DFT results

According to r2SCAN meta-GGA, Ba2Ag4ZnIn3 (P-4m2, #115) has a width of hyperbolic range of 0.00 eV and a mean interband ε2 from 800 to 2500 nm of 36.
According to r2SCAN meta-GGA, MgAg4Zn2 (I4/mmm) has a width of hyperbolic range of 0.00 eV and a mean interband ε2 from 800 to 2500 nm of 36.
At the r2SCAN meta-GGA level, Ti4Ta2Mo (P-1) shows a width of hyperbolic range of 0.00 eV and a mean interband ε2 from 800 to 2500 nm of 54.
According to r2SCAN meta-GGA, Ca2Pt4InSb3 (P-4m2) has a width of hyperbolic range of 0.00 eV and a mean interband ε2 from 800 to 2500 nm of 24.
According to r2SCAN meta-GGA, Mg2Au3Al (Cmmm, #65) has a width of hyperbolic range of 0.00 eV and a mean interband ε2 from 800 to 2500 nm of 44.
At the r2SCAN meta-GGA level, Sr2Pd2ZnAl (Ibam) shows a width of hyperbolic range of 0.00 eV and a mean interband ε2 from 800 to 2500 nm of 32.
At the r2SCAN meta-GGA level, CaCu6Sn6 (Immm, #71) shows a width of hyperbolic range of 0.00 eV and a mean interband ε2 from 800 to 2500 nm of 63.
At the r2SCAN meta-GGA level, Ti2Ta3W2 (C2/m) shows a width of hyperbolic range of 0.00 eV and a mean interband ε2 from 800 to 2500 nm of 46.